First-principles data

compound, space group, method, result
monoclinic GaTbRb2Si4O12, C2/c, DFT (r2SCAN), volume of the unit cell (Z = 8) 2445 Å³; volume per atom 15.28 Å³
cubic AlHfSr2O6, Fm-3m, DFT (PBEsol), conventional cell volume (40 atoms) 488.8 Å³; volume per atom 12.22 Å³
Ba2ZrTiO6, P4/mmm, r²SCAN+SOC, conventional cell volume 137.8 Å³; number of formula units Z 1; volume per atom 13.78 Å³
rhombohedral LaCsS2, R-3m, DFT (PBEsol), volume of the unit cell (hexagonal axes) 378.2 Å³; number of formula units Z 3
tetragonal CuNiY2C, P4/mmm, r²SCAN+rVV10, unit cell volume 87.65 Å³; number of atoms in the cell 5
orthorhombic Ni5CaAs3, Cmcm, DFT (r2SCAN), volume of the unit cell 521.6 Å³; number of atoms in the cell 36
orthorhombic PbGaFe4Y8Lu4, Immm, DFT (r2SCAN), volume of the conventional unit cell 906.1 Å³; number of atoms in the cell 36
monoclinic V5S8, C2/m, DFT (r2SCAN), unit cell volume 452.1 Å³; number of atoms in the cell 26
tetragonal HgAg2I4, P-42m, DFT (LDA), volume of the conventional unit cell (7 atoms) 240.0 Å³; volume per atom 34.28 Å³
monoclinic Ti2WHfSi4, Pm, DFT (PBEsol), cell volume V (8 atoms) 118.8 Å³
orthorhombic CuAgCs2F8, Immm, r²SCAN+rVV10, unit cell volume 406.3 Å³; number of atoms in the cell 24
monoclinic InCe2Na3S6, C2/m, DFT (r2SCAN), cell volume V (24 atoms) 568.3 Å³
FrKBr2, R-3m, r²SCAN+D3(BJ), "cell volume (hexagonal axes, Z = 3) 507.4 Å³; volume per atom 42.28 Å³"
Na2Pd4CdIn, P4/mmm, DFT (r2SCAN), cell volume (Z = 1) 136.3 Å³
Pr3Ga3Ge2O10S3, P-62c, DFT (PBEsol), volume of the unit cell (42 atoms) 646.4 Å³; volume per atom 15.39 Å³
tetragonal CuAsSe2, P-4m2, PET-OMAD-S (machine-learned potential), cell volume 89.04 Å³; number of atoms in the cell 4